DFT results

r2SCAN predicts that Ba6AuIn2N (P21/c) has an average Bader volume of Ba of 33.8 Å^3, an average Bader volume of Au of 41.1 Å^3, an average Bader volume of In of 68.2 Å^3 and an average Bader volume of N of 20.4 Å^3.

r2SCAN gives a (112)-oriented DyIr₂Si₂ surface (#129) a surface energy per unit area of 1.76 J/m².

r²SCAN+rVV10 with HSE06 band edges gives Fd-3m Si(110) on F-43m SiGe(110) (remark: not checked against measurements) a valence band discontinuity ΔEv (positive if higher in Si) of -0.48 eV and a conduction band discontinuity ΔEc (positive if higher in Si) of -0.38 eV. Experiment gives the interface of Si with Si0.5Ge0.5 a valence band offset of 360 meV (Si0.5Ge0.5's edge is the higher, film, strained, on unstrained Si (y = 0), error 60 meV, in situ x-ray photoemission) and a conduction band offset of 185 meV (Si0.5Ge0.5's edge is the higher, film, 298 K, strain-symmetrized superlattice, I-V transport).

r²SCAN+U gives Fe₃Cr₂P₆TeO₂₄ (#146) an electron effective mass m* of 21.00 m₀.

r2SCAN predicts that Ba₂MnPt₄Ga₃ (#115) has a Ba 5p orbital occupancy per atom of 5.9, a centre of gravity of the occupied Ba 5p states with respect to the Fermi energy of -13.35 eV, a Mn 3d orbital occupancy per atom of 5.4, a centre of gravity of the occupied Mn 3d states with respect to the Fermi energy of -3.51 eV, a Pt 5d orbital occupancy per atom of 9.1 and a centre of gravity of the occupied Pt 5d states with respect to the Fermi energy of -3.36 eV.

r2SCAN predicts that KMn(CN)₃ (#14) has a mean Bader charge on potassium atoms of 0.90 e, a mean Bader charge on manganese atoms of 1.45 e, a mean Bader charge on carbon atoms of 0.77 e and a mean Bader charge on nitrogen atoms of -1.55 e.

PBEsol gives the Hg_Zn defect in TaRh₂Zn (#139) (1/8 substitution) a substitution energy of 1.12 eV.

LDA predicts that SiC₂O₄ (#15) (remark: doubtful) has an electron effective mass m* of 3.04 m₀.

r²SCAN with HSE06 band edges gives the Sb_Sn defect in KTP-type KSnO(PO₄) (site 4a: 0.25 0.75 0.8) a spectral width of the emission at T = 300 K (h⁺ capture, initial q = -1) of 0.77 eV.

rev-vdW-DF2 predicts that BiSeCl (#186) (remark: without LO-TO splitting) has a top zone-centre optical mode of 208 1/cm.

r2SCAN predicts that NiZnGe (#139) has a DOS at EF of 0.38 per eV per atom.

r²SCAN+rVV10 gives Ca₂ZnBiSb (#36) a stiffness coefficient c11 of 100 GPa, a stiffness coefficient c12 of 35.4 GPa, a stiffness coefficient c13 of 26.0 GPa, a stiffness coefficient c22 of 76.4 GPa, a stiffness coefficient c23 of 19.3 GPa and a stiffness coefficient c33 of 50.3 GPa.

r2SCAN gives Pd₄CuAs₂ (#123) an average Bader volume of Pd of 16.6 Å^3, an average Bader volume of Cu of 11.3 Å^3 and an average Bader volume of As of 15.4 Å^3.

r²SCAN+U predicts that NaCaPuF₆ (#143) has a Pu-site μ_spin magnitude (incl. SOC) of 4.30 Bohr magnetons.

HSE06 predicts that Hf substituting for Sc (site 2 of 3) in Sc5SeS5 (P-1) (1 in 15) has a DOS within ~0.4 eV of EF of 0.290 states/eV per atom.

r2SCAN gives a random solid solution of Mg₀.₈₇₅Cu₀.₁₂₅WO₄ (#13) a formation energy from the elements of -2.54 eV/atom.

r2SCAN gives a (103)-oriented Sc₂S₃ surface (#70) a surface energy per unit area of 0.56 J/m².

r2SCAN predicts that CdBeO₂ (#33) (remark: signs depend on the cell's orientation) has a SHG coefficient d33 of -4.99 pm/V, a SHG coefficient d31 of 4.84 pm/V and a SHG coefficient d32 of 0.14 pm/V.

optB88-vdW gives CaO3 (Aea2) an electron effective mass m* of 1.65 m₀.

r²SCAN+U gives Ca₃Ni₃PdO₈ (#166) (at T = 300 K) a median free path of the heat carriers of 55 nm, a median heat-carrier speed of 3.6 km/s and a median τ of heat-carrying phonons of 15 ps.

r2SCAN predicts that Rb2AuH5 (I4mm) has an atomic volume of 19.8 Å³ per atom.

r²SCAN+U predicts that Ni₂Fe₃Cr(PO₄)₆ (#146) has an atomic volume of 11.8 Å³ per atom.

PET-MAD-S 1.6 (machine-learned potential) predicts that Mg3N2 (P63/mmc) (+2% biaxial strain in the (0001) plane) has a strain energy of 8.981 meV atom⁻¹ and a ⟨σ∥⟩ (tension positive) of 5.525 GPa.

r²SCAN+U predicts that Cu₂MgO₄ (#141) has a ρ of 4.57 g/cm³ and an E_compound − E_competing phases of 102 meV atom⁻¹.

r2SCAN gives double perovskite NaLa₂IrO₆ a shear modulus μ of 50.4 GPa, a modulus of elasticity in tension of 132 GPa, a Poisson coefficient of 0.31, a ρ of 7.31 g/cm³, a K of 114 GPa and a universal elastic anisotropy index of 0.56.

r2SCAN predicts that Hf₁₀VSb₅ (#97) has a formation energy from the elements of -0.50 eV/atom.

vdW-DF2 predicts that half-Heusler GdPdBi has a bulk modulus of 59 GPa.

r2SCAN predicts that Ca₂Au₃Ga₄Al (#115) has an intraband plasma frequency of 5.77 eV, a root-mean-square Fermi velocity of 8.18 ×10⁵ m/s, a ρλ of 12.3 ×10⁻¹⁶ Ω m², a min. plasma freq. of 5.00 eV, a highest plasma frequency ωp in any direction of 6.12 eV and a resistivity scaling figure of merit ρλ for the best axis of 10.7 ×10⁻¹⁶ Ω m².

r2SCAN predicts that Mg₃TiPd₄ (#123) has a hyperbolic spectral bandwidth Δ(ħω) of 0.00 eV and an interband ε2 averaged over 800–2500 nm of 41.

PBEsol predicts that Na₄SrCO (#187) has an atomic volume of 20.7 Å³ per atom.

r²SCAN with HSE06 band edges gives the V_Si defect in MgSi₂B₁₂ (#62) (4c site at fractional coordinates (0.08, 0.25, 0.87), growth optimized for forming this defect) a ΔEf(q = +2) with the Fermi energy at the VBM of 2.59 eV, a ΔEf(q = +1) with the Fermi energy at the VBM of 3.42 eV, a ΔEf(q = 0) with the Fermi energy at the VBM of 3.88 eV, a ΔEf(q = -1) with the Fermi energy at the VBM of 5.10 eV, a ΔEf(q = -2) with the Fermi energy at the VBM of 7.00 eV and a ΔEf(q = -3) with the Fermi energy at the VBM of 9.04 eV.

HSE06 predicts that GaBP2 (P-4m2) (+1.6% uniaxial strain along [100], other dimensions held) has a calculated bandgap of 1.22 eV.